[r²SCAN] Na₃Pd₄H₉ (#166): cell volume (hexagonal axes) = 457.9 Å³, number of formula units Z = 3
[GGA-PBEsol] WSeO₆ (#4): cell volume (16 atoms) = 209.8 Å³
[r²SCAN+D3(BJ)] Ag4Si (I-42m): cell volume (10 atoms) = 176.3 Å³
[r²SCAN] Y₇Ge (#14): cell volume (64 atoms) = 2015 Å³